At the MS-PBEl level, Lu4C2SbAs [P-6m2, no. 187] shows a volume of the conventional unit cell of 154.8 Å³ and a number of atoms in the cell of 8.
At the PBEsol level, TiRuTe [F-43m, no. 216] shows a unit cell volume of 222.8 Å³ and a number of formula units Z of 4.
At the PBE+D3(BJ) level, MgZnO2 [Pmn21, no. 31] shows a unit cell volume of 99.92 Å³ and a number of formula units Z of 2.
At the HSE06 level, Ag3CuAl4Ge4S16 [P-4, no. 81] shows a conventional cell volume (28 atoms) of 628.0 Å³.
At the r2SCAN level, CsMnFeN2 [Cmme, no. 67] shows a unit cell volume of 326.4 Å³ and a number of formula units Z of 4.
At the r2SCAN level, NaLaHfZrO6 [F-43m, no. 216] shows a volume of the unit cell (40 atoms) of 550.5 Å³.
According to r2SCAN, YZr2O5Cl [P21/c, no. 14] has a volume of the conventional unit cell (36 atoms) of 501.1 Å³.
According to HSE06, Cu2AlBS4 [I-4] has a unit cell volume of 261.8 Å³ and a number of formula units Z of 2.
According to PBE, ZrScN2 [P4/mmm] has a volume of the unit cell of 46.84 Å³ and a number of atoms in the cell of 4.
According to PBEsol, Hf3Sn [P63/mmc, no. 194] has a unit cell volume of 167.0 Å³ and a number of formula units Z of 2.
According to SG4, W8Hg [I4/mmm, no. 139] has a unit cell volume (18 atoms) of 291.6 Å³.
At the r2SCAN level, Fe9Co6B2 [I41/amd, no. 141] shows a unit cell volume of 728.3 Å³ and a number of atoms in the cell of 68.